[DFT (PBEsol)] Cr3Si-type Nb₃Pt: orientation-averaged linear thermal expansion coefficient α_L(300 K) = 6.427 ppm/°C, average Grüneisen parameter at room temperature = 1.790, heat capacity at constant pressure (300 K) = 99.28 J/(mol K), entropy at 298.15 K = 143.84 J/(mol K)
[self-consistent phonons (a learned potential corrected by r2SCAN, on DFT's structure as the potential relaxed it when warm)] BaLa4Ag5 (space group P4/mmm), temperature: 300: vibrational entropy at room temperature from SCPH with an r2SCAN-corrected machine-learning potential = 543 J/(mol K), minimum T with no imaginary phonon modes (SCPH + r²SCAN-corrected MLIP) = 0.0 K, lattice anharmonicity σ at room temperature (SCPH with an r²SCAN-corrected force field, zero-point effects omitted) = 0.33
[PBEsol+DMFT] V3SnN (space group Pm-3m): Sommerfeld coefficient γ = 14.530 mJ/(mol K²)
[DFT (r2SCAN)] Nb₆MnAl₂ (space group No. 189): ΔE_hull = 120 meV atom⁻¹, cohesive energy per atom = 5.56 eV/atom, density of states at the Fermi level = 0.75 per eV per atom, unrenormalized Sommerfeld coefficient γ_0 = 15.84 mJ/(mol K²), calculated density = 7.23 g/cm³
[r2SCAN+U] Cu₃Co₄O₁₂ (space group No. 204): density of states at the Fermi level = 0.57 per eV per atom, unrenormalized Sommerfeld coefficient γ_0 = 25.5 mJ/(mol K²), calculated density = 5.97 g/cm³
[PBEsol+DMFT] TiOsCoGa (space group F-43m): Sommerfeld coefficient γ = 1.596 mJ/(mol K²)
[DFT (r2SCAN)] NiPdZn4 (space group C2/m): ΔE_hull = 52 meV atom⁻¹, cohesive energy per atom = 2.72 eV/atom, density of states at the Fermi level = 0.31 per eV per atom, unrenormalized Sommerfeld coefficient γ_0 = 4.44 mJ/(mol K²), calculated density = 9.00 g/cm³
[DFT (r2SCAN)] Ba6Au5Ge (space group Cmmm): ΔE_hull = 42 meV atom⁻¹, cohesive energy per atom = 3.50 eV/atom, density of states at the Fermi level = 0.83 per eV per atom, unrenormalized Sommerfeld coefficient γ_0 = 23.4 mJ/(mol K²), calculated density = 8.12 g/cm³, E_form (SOC) = -0.720 eV/atom
[PBEsol+DMFT] Co2Pt4Ni3 (space group C2/m), (100) surface, 12.2 Å film: Sommerfeld coefficient γ = 196.56 mJ/(mol K²)
[DFT (r2SCAN)] Ca₂NiRh₃ (space group No. 166): ΔE_hull = 0.0 meV atom⁻¹, cohesive energy per atom = 4.59 eV/atom, density of states at the Fermi level = 0.78 per eV per atom, unrenormalized Sommerfeld coefficient γ_0 = 11.04 mJ/(mol K²), calculated density = 7.33 g/cm³
[DFT (r2SCAN)] antiperovskite Co₃GaN: ΔE_hull = 180 meV atom⁻¹, cohesive energy per atom = 4.44 eV/atom, density of states at the Fermi level = 0.34 per eV per atom, unrenormalized Sommerfeld coefficient γ_0 = 3.95 mJ/(mol K²), calculated density = 8.39 g/cm³
[r2SCAN+U] La2MgVO6 (space group P21/c): entropy of lattice vibrations at 50 K = 14 J/(mol K), entropy of lattice vibrations at 100 K = 51 J/(mol K), entropy of lattice vibrations at 200 K = 134 J/(mol K), entropy of lattice vibrations at 298 K = 206 J/(mol K), entropy of lattice vibrations at 600 K = 358 J/(mol K), entropy of lattice vibrations at 1000 K = 481 J/(mol K)
[DFT (r2SCAN)] CuSc5S8 (space group F-43m): entropy of lattice vibrations at 50 K = 28 J/(mol K), entropy of lattice vibrations at 100 K = 105 J/(mol K), entropy of lattice vibrations at 200 K = 265 J/(mol K), entropy of lattice vibrations at 298 K = 384 J/(mol K), entropy of lattice vibrations at 600 K = 613 J/(mol K), entropy of lattice vibrations at 1000 K = 790 J/(mol K)
[r2SCAN+U] Ba₇Cr(BO₃)₆ (space group No. 2): Cv (T = 50 K) = 141 J/(mol K), Cv (T = 100 K) = 291 J/(mol K), Cv (T = 200 K) = 461 J/(mol K), Cv (T = 298 K) = 554 J/(mol K), Cv (T = 600 K) = 698 J/(mol K), Cv (T = 1000 K) = 755 J/(mol K)
[r2SCAN+rVV10] KLiUSe3 (space group Cmcm): ΔE_hull = 0.0 meV atom⁻¹, cohesive energy per atom = 4.33 eV/atom, density of states at the Fermi level = 0.34 per eV per atom, unrenormalized Sommerfeld coefficient γ_0 = 4.86 mJ/(mol K²), calculated density = 5.38 g/cm³, E_form (SOC) = -1.560 eV/atom
[DFT (r2SCAN)] Rh₃Pt₂Ga₃ (space group No. 71): ΔE_hull = 40 meV atom⁻¹, cohesive energy per atom = 5.08 eV/atom, density of states at the Fermi level = 0.62 per eV per atom, unrenormalized Sommerfeld coefficient γ_0 = 11.60 mJ/(mol K²), calculated density = 13.32 g/cm³, E_form (SOC) = -0.541 eV/atom